| formula | space group | theory | remark | result |
|---|---|---|---|---|
| PdIrScB2 | I-4m2 | PBEsol | without LO-TO splitting | maximum zone-center phonon frequency (no LO-TO splitting) 664 cm-1 |
| chalcopyrite GaLiTe2 | - | r2SCAN+rVV10 | - | C11 44.3 GPa; C12 20.6 GPa; C13 27.7 GPa; C33 44.2 GPa; C44 21.9 GPa; C66 15.2 GPa |